Calculated properties

Within DFT (r2SCAN), SrPdPt₂O₆ (strontium palladium platinum oxide) (Cmmm) (300 K) is found to have a median phonon mean free path for heat conduction of 170 nm, a median velocity of the phonons responsible for heat conduction of 2.8 km s⁻¹ and a median phonon scattering time for heat-carrying modes of 49 ps.

SrMoO₄ (strontium molybdenum oxide) (Cmcm) (300 K) was studied in DFT (r2SCAN), where its median phonon mean free path for heat conduction equals 12 nm, its median velocity of the phonons responsible for heat conduction equals 2.9 km s⁻¹ and its median phonon scattering time for heat-carrying modes equals 4.1 ps.

B1 NaI (300 K) was studied in r2SCAN+rVV10, where its median phonon mean free path for heat conduction equals 19 nm, its median velocity of the phonons responsible for heat conduction equals 1.4 km s⁻¹ and its median phonon scattering time for heat-carrying modes equals 14 ps.

FeGe₂ (iron germanide) (I4/mcm) (600 K) was studied in DFT (r2SCAN), where its median phonon mean free path for heat conduction equals 12 nm, its median velocity of the phonons responsible for heat conduction equals 3.0 km s⁻¹ and its median phonon scattering time for heat-carrying modes equals 3.7 ps.

Within r2SCAN+U+rVV10, alpha-CoI₂ (P3̄m1) (300 K) is found to have a median phonon mean free path for heat conduction of 13 nm, a median velocity of the phonons responsible for heat conduction of 1.6 km s⁻¹ and a median phonon scattering time for heat-carrying modes of 6.3 ps.

Within DFT (r2SCAN), Ba2BiCmO6 (P21/c) (at 300 K) is found to have a median phonon mean free path for heat conduction of 4.6 nm, a median velocity of the phonons responsible for heat conduction of 1.8 km s⁻¹ and a median phonon scattering time for heat-carrying modes of 2.7 ps.

Within DFT (r2SCAN), Li₇TaO₆ (lithium tantalum oxide) (R3) (300 K) is found to have a median phonon mean free path for heat conduction of 27 nm, a median velocity of the phonons responsible for heat conduction of 3.5 km s⁻¹ and a median phonon scattering time for heat-carrying modes of 6.5 ps.

Within r2SCAN+U, CaFe₃O₁₃P₃ (P2₁/m) (300 K) is found to have a median phonon mean free path for heat conduction of 17 nm, a median velocity of the phonons responsible for heat conduction of 3.0 km s⁻¹ and a median phonon scattering time for heat-carrying modes of 5.7 ps.

CoF₂ (cobalt fluoride) (P4₂/mnm) (600 K) was studied in r2SCAN+U, where its median phonon mean free path for heat conduction equals 6.5 nm, its median velocity of the phonons responsible for heat conduction equals 2.9 km s⁻¹ and its median phonon scattering time for heat-carrying modes equals 2.0 ps.

GaTaO₄ (gallium tantalum oxide) (C2/m) (300 K) was studied in DFT (r2SCAN), where its median phonon mean free path for heat conduction equals 48 nm, its median velocity of the phonons responsible for heat conduction equals 2.7 km s⁻¹ and its median phonon scattering time for heat-carrying modes equals 14 ps.

Mn₂ZrSnO₆ (manganese zirconium tin oxide) (R3) (600 K) was studied in r2SCAN+U, where its median phonon mean free path for heat conduction equals 24 nm, its median velocity of the phonons responsible for heat conduction equals 3.4 km s⁻¹ and its median phonon scattering time for heat-carrying modes equals 5.2 ps.

Within DFT (r2SCAN), LuCu₂O₄ (lutetium copper oxide) (C2/c) (600 K) is found to have a median phonon mean free path for heat conduction of 40 nm, a median velocity of the phonons responsible for heat conduction of 2.8 km s⁻¹ and a median phonon scattering time for heat-carrying modes of 12 ps.

Within DFT (r2SCAN), Sr₂BiIn₃O₈ (strontium bismuth indium oxide) (R3m) (300 K) is found to have a median phonon mean free path for heat conduction of 57 nm, a median velocity of the phonons responsible for heat conduction of 2.2 km s⁻¹ and a median phonon scattering time for heat-carrying modes of 22 ps.

Within r2SCAN+U, Sr2YFeO5 (Cmc21) (at 300 K) is found to have a median phonon mean free path for heat conduction of 18 nm, a median velocity of the phonons responsible for heat conduction of 2.6 km s⁻¹ and a median phonon scattering time for heat-carrying modes of 6.5 ps.

Within r2SCAN+U, rhombohedral GdCr₃B₄O₁₂ (300 K) is found to have a median phonon mean free path for heat conduction of 17 nm, a median velocity of the phonons responsible for heat conduction of 3.0 km s⁻¹ and a median phonon scattering time for heat-carrying modes of 6.4 ps.

Within r2SCAN+U, FeAuO4 (I41md) (at 300 K) is found to have a median phonon mean free path for heat conduction of 59 nm, a median velocity of the phonons responsible for heat conduction of 3.2 km s⁻¹ and a median phonon scattering time for heat-carrying modes of 15 ps.